DFT results

r²SCAN with HSE06 band edges run on CuGa3As2Se2 (P-4m2), Tb dopant on a Cu site, in the growth that favours it most (remark: further charges may be stable) finished: defect formation energy at mid-gap = 2.22 eV